crystal	space group	system	method	remark	result
VTi₂Se₄	#12	-	r2SCAN	-	elastic constant (C44) 56.3 GPa; elastic constant (C55) 45.7 GPa; elastic constant (C66) 47.9 GPa; elastic constant (C15) -10.4 GPa; elastic constant (C25) 3.5 GPa; elastic constant (C35) 10.3 GPa
MoSi₂ (110)–ML WSe₂ interface	-	-	r2SCAN+rVV10	-	unrelaxed work of separation 0.664 J/m²; spacing 2.90 Å; work function of the contact 4.16 eV; change of vacuum level on adding the sheet -0.102 eV
ZrCr₂S₄	#12	at 300 K	r2SCAN	metallic, and in good metals electrons carry most of the heat; the lattice part leaves out scattering by electrons, so may be too high	lattice thermal conductivity 4.6 W/(m K); isotopically pure lattice thermal conductivity 4.7 W/(m K); lattice thermal conductivity in 100 nm grains 3.1 W/(m K); lattice thermal diffusivity 2.3 mm²/s; isochoric heat capacity 2.01 MJ/(m³ K); heat capacity weighted anharmonic linewidth percent of frequency 1.8
BaPuBr4	C2/c	-	r2SCAN+rVV10	-	effective density of valence states at 300 K 2.2e+21 per cm³; distance to the next valence band of its spin 0.00 eV
Sb₂Te₂S	#62	-	G₀W₀@HSE06 with spin-orbit coupling	-	inversion energy by G0W0 (negative if inverted) 1.20 eV; margin of the class by G0W0 1.20 eV
CsIO3	R3m	holes	r2SCAN + SOC	-	highest power factor over relaxation time (300 K) 4.3 ×10¹⁰ W/(m K² s); highest power factor over relaxation time (600 K) 11 ×10¹⁰ W/(m K² s); highest power factor over relaxation time (900 K) 20 ×10¹⁰ W/(m K² s)
Ti₁₀Si₇	#162	neutral native silicon interstitial (Siᵢ), 34-atom cell	PBEsol	-	density of states within about 0.4 eV of the Fermi level 0.655 states/eV per atom
CdAlSbTe	R3m	Si on Al's site	r2SCAN+rVV10 with HSE06 band edges	-	zero phonon line (hole capture at charge 0) 1.48 eV; relaxation energy (hole capture at charge 0) 0.16 eV; mean phonon energy (hole capture at charge 0) 22 meV; lower bound on the Huang Rhys factor (hole capture at charge 0) 7.4; classical barrier to nonradiative capture (hole capture at charge 0) 2.70 eV; emission peak if radiative (hole capture at charge 0) 1.32 eV
CdAgNaGeSe₄	#82	-	HSE06	doubtful: it includes the strain energy of another functional's geometry	energy of mixing from Na2CdGeSe4 and Ag2CdGeSe4 in the I-4 structure -10.56 meV/atom
CaHfGe2O7	C2	-	r2SCAN + SOC	-	r2SCAN gap with the coupling 4.74 eV
PdZn₂O₄	#74	-	r2SCAN	-	vibrational free energy (50 K) 66 meV/atom; vibrational free energy (100 K) 64 meV/atom; vibrational free energy (200 K) 56 meV/atom; vibrational free energy (298 K) 40 meV/atom; vibrational free energy (600 K) -45 meV/atom; vibrational free energy (1000 K) -214 meV/atom
Bi₂In₃Mg₄	#2	-	r2SCAN+rVV10	-	absorption of a small sphere in water (400 to 700 nm) 8.7 μm²/μm³; absorption of a small sphere in water (700 to 1350 nm) 2.1 μm²/μm³